HSE06 predicts that Sn2Cu2Sr in C2/m has a formation energy from the elements of -0.4 eV per atom.

r2SCAN gives GaCuO2 in I-42d a formation energy from the elements of -1.3 eV per atom.

r2SCAN predicts that Sr4BiO7 in P21 has a formation energy from the elements of -2.3 eV per atom.

r2SCAN gives BNbO4 in F-43m a formation energy from the elements of -2.7 eV per atom.

HSE06 predicts that ZrTiV2O8 in P1 has a formation energy from the elements of -3.0 eV per atom.

r2SCAN predicts that BeTi3B4C in P-6m2 has a formation energy from the elements of -1.0 eV per atom.

PBEsol predicts that Zn4SeTe3 in R3m has a formation energy from the elements of -0.4 eV per atom.

optB86b-vdW gives Au2Ag2Pd in Pmmm (superlattice, 1/1 stacking) (remark: doubtful: it includes the strain energy of another functional's geometry) a formation energy from the elements of -0.1 eV per atom.

N12 gives Ti2MoC2Si in P63mc a formation energy from the elements of -0.7 eV per atom.

r2SCAN predicts that Zn4YGe2 in Cmc21 has a formation energy from the elements of -0.2 eV per atom.

r2SCAN gives CaCoCrVSe6 in P1 a formation energy from the elements of -1.0 eV per atom.

r2SCAN predicts that Ti4SiC3 in R-3m has a formation energy from the elements of -0.9 eV per atom.

HSE06 gives Pd3Nb in Pmmn (remark: doubtful: it includes the strain energy of another functional's geometry) a formation energy from the elements of -0.5 eV per atom.

r2SCAN predicts that AuCeSi in P-6m2 has a formation energy from the elements of -0.9 eV per atom.

PBEsol gives Ba2PdGa3 in Fmmm a formation energy from the elements of -0.5 eV per atom.

PBEsol predicts that ordered GaSb0.5P0.5As in P3m1 has a formation energy from the elements of -0.1 eV per atom.